PBEsol predicts that RbMoF<sub>6</sub> (R-3, no. 148) has a unit cell volume (hexagonal axes) of 399.4 Å³ and a number of formula units Z of 3.

PET-OMAD-S (machine-learned potential) predicts that Sn2PbP2Se6 (P-3) has a unit cell volume (11 atoms) of 295.3 Å³ and a volume per atom of 26.85 Å³.

r²SCAN+rVV10 gives brucite-type H<sub>2</sub>FeO<sub>2</sub> a unit cell volume of 40.43 Å³ and a number of formula units Z of 1.

PET-MAD-S 1.6 (machine-learned potential) predicts that AlB2-type ZrB<sub>2</sub> has a unit cell volume of 30.79 Å³ and a number of atoms in the cell of 3.

r²SCAN+D4 gives COS (R3m, no. 160) a unit cell volume (hexagonal axes, 9 atoms) of 189.3 Å³.

HSE06 predicts that Ba6NaCd2In3 (Immm) has a unit cell volume of 958.5 Å³, a number of formula units Z of 2 and a volume per atom of 39.94 Å³.

PET-OMat-S (machine-learned potential) gives BiO<sub>2</sub> (C2/c, no. 15) a unit cell volume of 357.6 Å³, a number of atoms in the cell of 24 and a volume per atom of 14.90 Å³.

SevenNet-l3i5 (machine-learned potential) predicts that SrGa2O4 (Fd-3m) has a unit cell volume (56 atoms) of 731.7 Å³.

r2SCAN predicts that NiTaMo<sub>4</sub> (Cmmm, no. 65) has a unit cell volume of 184.3 Å³, a number of atoms in the cell of 12 and a volume per atom of 15.36 Å³.

r²SCAN+SOC gives Mo<sub>3</sub>Ru<sub>4</sub>Zn (R-3m, no. 166) a unit cell volume (hexagonal axes) of 344.8 Å³, a number of formula units Z of 3 and a volume per atom of 14.36 Å³.

r2SCAN predicts that LaFeAs2 (P4/nmm) has a unit cell volume of 168.0 Å³ and a number of atoms in the cell of 8.

r2SCAN predicts that La<sub>2</sub>Ni (C2/m, no. 12) has a unit cell volume of 338.6 Å³, a number of formula units Z of 4 and a volume per atom of 28.22 Å³.

PBE predicts that HfO2 (P42/nmc) has a unit cell volume (6 atoms) of 68.01 Å³.

r2SCAN predicts that GaAsO<sub>4</sub> (C222<sub>1</sub>, no. 20) has a unit cell volume of 355.2 Å³ and a number of atoms in the cell of 24.

LDA gives RuCo (Cmmm, no. 65) (remark: doubtful) a unit cell volume of 47.85 Å³ and a number of atoms in the cell of 4.

r2SCAN predicts that TiCo2Hg (Fm-3m) has a unit cell volume of 216.2 Å³, a number of formula units Z of 4 and a volume per atom of 13.51 Å³.